Computed values

When cubic antiperovskite SnCa3O is calculated with r²SCAN, the rigidity modulus is 51.7 GPa, the Young modulus is 121 GPa, the ν is 0.17, the ρ_calc is 3.79 g/cm3, the bulk modulus is 60.4 GPa and the universal anisotropy index (5G_V/G_R + K_V/K_R − 6) is 0.04. When PbFCl-type bismuth oxybromide is calculated with r²SCAN+rVV10, the rigidity modulus is 27.6 GPa, the Young modulus is 68.4 GPa, the ν is 0.24, the ρ_calc is 8.08 g/cm3, the bulk modulus is 31.1 GPa and the universal anisotropy index (5G_V/G_R + K_V/K_R − 6) is 2.6. Experiment gives it a density of 8.082 g/cm³ (tetragonal, E0_1 type). When manganese(II) phosphate (P21/c, No. 14) is calculated with r²SCAN+U, the rigidity modulus is 36.4 GPa, the Young modulus is 96.2 GPa, the ν is 0.32, the ρ_calc is 3.75 g/cm3, the bulk modulus is 88.8 GPa and the universal anisotropy index (5G_V/G_R + K_V/K_R − 6) is 0.72. When Mn3(PO4)2 (phase not stated) is measured, the density is 3.798 g/cm³ (X-ray cell). We ran r²SCAN+rVV10 on C9H13EuN4O9 (P-1) and found that its rigidity modulus is 17.6 GPa, its Young modulus is 44.9 GPa, its ν is 0.28, its ρ_calc is 2.48 g/cm3, its bulk modulus is 29.4 GPa and its universal anisotropy index (5G_V/G_R + K_V/K_R − 6) is 2.7.